{"formula": "tetragonal Ag2HgGeTe4", "sg": "P-42m", "xc": "r²SCAN+rVV10", "remark": "with most of the surface rearranged", "area-weighted mean surface energy from the Wulff construction [J m⁻²]": 0.25, "percentage area of the main crystallographic form in the equilibrium habit [%]": 51, "equilibrium morphology flatness": 1.38, "Wulff shape elongation": 1, "5 nm particle formation energy [eV/atom]": 0.016}